First-principles data

ordered Sc$_{0.125}$Ga$_{0.875}$N (No. 8) by r2SCAN meta-GGA (remark: signs depend on the cell's orientation) => nonlinear optical coefficient d$_{11}$ 8.05 pm/V, nonlinear optical coefficient d$_{13}$ -4.84 pm/V, nonlinear optical coefficient d$_{12}$ -4.61 pm/V, nonlinear optical coefficient d$_{32}$ 2.97 pm/V, nonlinear optical coefficient d$_{33}$ -2.73 pm/V, nonlinear optical coefficient d$_{31}$ -0.16 pm/V
orthorhombic LaGaO$_{3}$ (No. 62) by DFT (PBEsol) => lowest optical-branch frequency at the BZ center (negative for an imaginary mode) 75.16 cm⁻¹, mean clamped-ion dielectric constant 5.076, static refractive index n(0) averaged over directions 2.253
ZnB2S4O16 (#14) by r2SCAN meta-GGA => electron Fröhlich coupling constant 2.81, conduction-band polaron binding energy 214 meV, electron-polaron mass m$_{pol}$ 1.3 m0, Fröhlich α (holes) 10.5, effective LO phonon energy ħω_LO 73 meV
Y$_{6}$ScInN$_{8}$ (No. 10), +1.6% uniaxial strain along [100], other dimensions held by r2SCAN meta-GGA => effective mass of electrons 0.28 m0